{"formula": "BaLuAl4Ge4", "sg": "P2/m", "xc": "GGA-PBE", "unit cell volume [Å³]": 228.1, "number of formula units Z": 1}
{"formula": "VNiIrPt", "sg": "Pmmm", "xc": "HSE", "remark": "doubtful", "unit cell volume (Z = 1) [Å³]": 53.93}